DFT results

Al$_{0.5625}$Ga$_{0.4375}$Sb/InAs$_{0.625}$Sb$_{0.375}$ heterojunction grown on GaSb(001)
functional: HSE06 + spin-orbit coupling
remark: a layer has next to no gap
conduction band step from the first layer to the second layer: -1.170 eV
valence band step from the second layer to the first layer: -0.040 eV
calculated band gap E$_{g}$ of the first layer: 1.232 eV
calculated band gap E$_{g}$ of the second layer: 0.022 eV

Hg$_{0.25}$Zn$_{0.75}$S$_{0.1875}$Se$_{0.8125}$/ZnS$_{0.875}$Te$_{0.125}$ heterojunction grown on GaAs(110)
functional: HSE06 + spin-orbit coupling
conduction band step from the first layer to the second layer: 0.442 eV
valence band step from the second layer to the first layer: 0.182 eV
calculated band gap E$_{g}$ of the first layer: 1.591 eV
calculated band gap E$_{g}$ of the second layer: 2.215 eV

AlAs$_{0.8125}$P$_{0.1875}$/Al$_{0.5625}$Ga$_{0.4375}$As heterojunction grown on GaAs(001)
functional: HSE06 + spin-orbit coupling
conduction band step from the first layer to the second layer: 0.326 eV
valence band step from the second layer to the first layer: -0.329 eV
calculated band gap E$_{g}$ of the first layer: 1.959 eV
calculated band gap E$_{g}$ of the second layer: 1.956 eV

Y$_{0.5}$Bi$_{0.5}$ScO$_{3}$/AgNbO$_{3}$ heterojunction grown on SrTiO$_{3}$(001)
functional: a dielectric-dependent hybrid + spin-orbit coupling
remark: this method failed a lab check: barrier for electrons
conduction band step from the first layer to the second layer: -2.16 eV

Zn$_{0.375}$Cd$_{0.625}$S$_{0.0625}$Se$_{0.9375}$/AlAs$_{0.5}$Sb$_{0.5}$ heterojunction grown on ZnS$_{0.25}$Te$_{0.75}$(110)
functional: HSE06 + spin-orbit coupling
remark: this method failed a lab check: barrier for electrons
conduction band step from the first layer to the second layer: 0.895 eV

Ca0.5Pb0.5Sn0.75Ti0.25O3/KTa0.25Sb0.75O3 on Ca0.5Pb0.5Sn0.75Ti0.25O3(001)
functional: a dielectric-dependent hybrid + spin-orbit coupling
remark: this method failed a lab check: barrier for electrons
conduction band step from the first layer to the second layer: -1.991 eV

Al$_{0.9375}$Ga$_{0.0625}$As/In$_{0.375}$Al$_{0.625}$P heterojunction grown on Al$_{0.9375}$Ga$_{0.0625}$As(001)
functional: HSE06 + spin-orbit coupling
conduction band step from the first layer to the second layer: -0.146 eV
valence band step from the second layer to the first layer: 0.272 eV
calculated band gap E$_{g}$ of the first layer: 1.990 eV
calculated band gap E$_{g}$ of the second layer: 2.116 eV

Al$_{0.5}$Ga$_{0.5}$As/In$_{0.3125}$Al$_{0.25}$Ga$_{0.4375}$As$_{0.25}$P$_{0.75}$ heterojunction grown on GaAs(001)
functional: HSE06 + spin-orbit coupling
conduction band step from the first layer to the second layer: -0.0851 eV
valence band step from the second layer to the first layer: 0.190 eV
calculated band gap E$_{g}$ of the first layer: 1.96 eV
calculated band gap E$_{g}$ of the second layer: 2.06 eV